Calculated properties

With r²SCAN, we obtain for Na$_3$Mg$_3$HgPb$_2$ (No. 189) a cell volume V of 226.2 Å³, a number of formula units Z of 1 and a volume per atom of 25.13 Å³.

With r2SCAN+rVV10, we obtain for Th2BTe (R-3m) a cell volume V (hexagonal axes, Z = 3) of 319.4 Å³ and a volume per atom of 26.62 Å³.

Calculations on Ba$_3$Ti$_2$S$_6$ (No. 139) with GGA-PBEsol yield a cell volume V (22 atoms) of 540.2 Å³.

Calculations on Sr$_2$CoPdAs$_4$ (No. 38) with r²SCAN yield a cell volume V of 338.2 Å³, a number of atoms in the cell of 16 and a volume per atom of 21.14 Å³.

Calculations on gadolinium pyrosilicate (Gd$_2$Si$_2$O$_7$) (No. 12) with r²SCAN yield a cell volume V (22 atoms) of 296.1 Å³.

Calculations on rock-salt SnTe (Fm-3m) with GGA-PBE yield a cell volume V (8 atoms) of 267.8 Å³.

Calculations on villiaumite (sodium fluoride) with MACE-MPA-0 (machine-learned potential) yield a cell volume V of 106.6 Å³ and a number of formula units Z of 4.

With r²SCAN, we obtain for TaPt2 (I4/mmm) a cell volume V (6 atoms) of 96.90 Å³ and a volume per atom of 16.15 Å³.

With GGA-PBEsol, we obtain for La3Ni2N3P2 (I4/mmm) a cell volume V of 301.9 Å³ and a number of formula units Z of 2.

With PET-OMAD-S+D3(BJ) (machine-learned potential), we obtain for Rb$_3$NaLi$_4$S$_4$ (No. 215) a cell volume V of 297.9 Å³ and a number of formula units Z of 1.

Calculations on Rb$_3$NbS$_4$ (No. 62) with r2SCAN+rVV10 yield a cell volume V of 1007 Å³ and a number of formula units Z of 4.

With r2SCAN+rVV10, we obtain for InSn$_4$Sb$_7$ (No. 164) a cell volume V (Z = 1) of 341.8 Å³.